{"formula": "I4Li2Pb", "sg": "C2/m, #12", "xc": "r²SCAN", "cell volume V (Z = 2) [Å³]": 537.2, "volume per atom [Å³]": 38.37}
{"formula": "Ti3NbB4", "sg": "Cm", "xc": "HSE", "cell volume (16 atoms) [Å³]": 170.5, "volume per atom [Å³]": 10.65}
{"formula": "LaMgNO", "sg": "P4/mmm, #123", "xc": "LAK", "unit cell volume [Å³]": 62.84, "number of atoms in the cell": 4, "volume per atom [Å³]": 15.71}
{"formula": "CNNbTa", "sg": "P3m1, #156", "xc": "r²SCAN", "cell volume V [Å³]": 54.37, "number of formula units Z": 1}
{"formula": "CHfNV", "sg": "R3m, #160", "xc": "CHGNet 0.3.0 (machine-learned potential)", "unit cell volume (hexagonal axes, 12 atoms) [Å³]": 125.8}
{"formula": "OSeZn2", "sg": "P-4m2, #115", "xc": "r²SCAN", "unit-cell volume (Z = 2) [Å³]": 131.0}
{"formula": "SrCdAlF7", "sg": "Pbca", "xc": "r²SCAN", "unit cell volume (Z = 8) [Å³]": 1000}
{"formula": "AlGeNi", "sg": "F-43m, #216", "xc": "GGA-PBEsol", "conventional cell volume (12 atoms) [Å³]": 174.1}
{"formula": "schafarzikite (FeO4Sb2)", "xc": "PET-OMat-S (machine-learned potential)", "volume of the unit cell [Å³]": 465.3, "number of formula units Z": 4}
{"formula": "BaO6PbTi2", "sg": "P4mm, #99", "xc": "HSE", "volume of the conventional unit cell [Å³]": 135.9, "number of atoms in the cell": 10}
{"formula": "β-CdP2", "sg": "P43212, #96", "xc": "r²SCAN", "unit cell volume [Å³]": 560.9, "number of atoms in the cell": 24}
{"formula": "BiDyLiRh", "sg": "F-43m, #216", "xc": "r²SCAN", "unit cell volume (Z = 4) [Å³]": 303.5}
{"formula": "AsBrCd2", "sg": "R3m, #160", "xc": "PBE+D3(BJ)", "unit cell volume (hexagonal axes) [Å³]": 369.7, "number of formula units Z": 3, "volume per atom [Å³]": 30.81}
{"formula": "Ba2GaBiAs", "sg": "P21/m", "xc": "r2SCAN+rVV10", "cell volume (10 atoms) [Å³]": 356.2}
{"formula": "In2S8Zn5", "sg": "P2, #3", "xc": "r²SCAN", "volume of the conventional unit cell (Z = 1) [Å³]": 325.8, "volume per atom [Å³]": 21.72}
{"formula": "Ag2N2Ti", "sg": "P-3m1, #164", "xc": "r²SCAN", "cell volume (5 atoms) [Å³]": 62.33}
{"formula": "MoW3", "sg": "Cmmm, #65", "xc": "MACE-MPA-0 (machine-learned potential)", "unit-cell volume [Å³]": 127.5, "number of formula units Z": 2, "volume per atom [Å³]": 15.93}
{"formula": "CrNTi", "sg": "P4/nmm, #129", "xc": "r²SCAN", "unit-cell volume [Å³]": 61.68, "number of atoms in the cell": 6}
{"formula": "GaIn3P4", "sg": "Pmmm, #47", "xc": "PET-MAD-S 1.6 (machine-learned potential)", "cell volume [Å³]": 162.4, "number of formula units Z": 1, "volume per atom [Å³]": 20.30}
{"formula": "Br2KRb", "sg": "P4/mmm, #123", "xc": "PET-OMAD-S (machine-learned potential)", "cell volume V [Å³]": 151.2, "number of formula units Z": 1}
{"formula": "B3Ir2", "sg": "C2/m, #12", "xc": "r²SCAN", "unit cell volume [Å³]": 201.6, "number of atoms in the cell": 20}
{"formula": "PbPtSeTe", "sg": "P4/mmm, #123", "xc": "PET-OMAD-S (machine-learned potential)", "unit cell volume (Z = 1) [Å³]": 95.50}
{"formula": "PbSnTe2", "sg": "Pmm2, #25", "xc": "PET-OMat-S (machine-learned potential)", "unit cell volume [Å³]": 413.5, "number of atoms in the cell": 12}
{"formula": "AgAl3CuPt", "sg": "Pmm2, #25", "xc": "PET-OMAD-S (machine-learned potential)", "cell volume V [Å³]": 101.6, "number of formula units Z": 1}
{"formula": "LaZnIn2", "sg": "P4/mmm", "xc": "AM05", "unit cell volume [Å³]": 97.53, "number of formula units Z": 1}
{"formula": "MnAl4", "sg": "I4/m", "xc": "r²SCAN", "cell volume (Z = 2) [Å³]": 148.3, "volume per atom [Å³]": 14.83}
{"formula": "LiCd4AlAs4", "sg": "P-42m", "xc": "r²SCAN", "cell volume [Å³]": 233.3, "number of atoms in the cell": 10}
{"formula": "Ba3KO6Rh", "sg": "R-3c, #167", "xc": "r²SCAN", "unit cell volume (hexagonal axes, 66 atoms) [Å³]": 1109}
{"formula": "Nb2O6Se", "sg": "Cmm2, #35", "xc": "r2SCAN+rVV10", "volume of the conventional unit cell [Å³]": 275.4, "number of formula units Z": 2, "volume per atom [Å³]": 15.30}
{"formula": "trirutile O6Sb2Zn", "xc": "HSEsol", "cell volume V [Å³]": 198.5, "number of formula units Z": 2}
{"formula": "PbCrO4", "sg": "Cmmm", "xc": "MACE-MPA-0 (machine-learned potential)", "unit-cell volume (Z = 2) [Å³]": 146.5, "volume per atom [Å³]": 12.21}
{"formula": "Al5Si", "sg": "Cmmm, #65", "xc": "OFR2", "cell volume V [Å³]": 186.0, "number of formula units Z": 2}